First-principles data

Pd2Ba6I3Br [C2/m] by r2SCAN+rVV10 => cohesive energy 3.66 eV/atom, ρ 5.16 g/cm³, DFT+SOC formation energy -1.316 eV/atom
NbSI [F-43m] by r2SCAN+rVV10 => cohesive energy 4.79 eV/atom, ρ 5.47 g/cm³, DFT+SOC formation energy -1.020 eV/atom
ordered Ba0.5Sr1.5Ag [C2/m] by DFT (r2SCAN) => cohesive energy 2.38 eV/atom, ρ 4.03 g/cm³
PtBa6P [C2/m] by r2SCAN+rVV10 => cohesive energy 3.46 eV/atom, ρ 4.21 g/cm³, DFT+SOC formation energy -0.570 eV/atom